DFT results

With r2SCAN with spin–orbit coupling, we obtain for PaSr2Li3Se6 (space group C2/m) a hole-band spin splitting of 0.00 meV, a VB spin-splitting coefficient α of 0.00 eV Å, a CB spin splitting of 0.00 meV and a spin-splitting parameter α of the conduction band of 0.00 eV Å.

With r2SCAN+rVV10, we obtain for Im-3m Li(100) on P6/mmm ZrB2(10-11), fit 3 an interface separation energy of 2.14 J m⁻², a shortest film–substrate distance of 2.15 angstrom and a work function difference (film minus the substrate) of -1.10 eV.

With r2SCAN, we obtain for BeGeAsP (space group Cc) a ∂Eg/∂p of -18.4 meV/GPa, a calculated derivative of the band gap with respect to ln V of 1.54 eV, a calculated volume deformation potential of the minimum direct band gap of 1.95 eV and a bulk modulus B of 83.7 GPa.

Calculations on WLiFrO4 (space group I-4) with r2SCAN+U yield an in-plane (ab) electron effective mass of 0.51 m₀ and an electron effective mass along c of 0.53 m₀.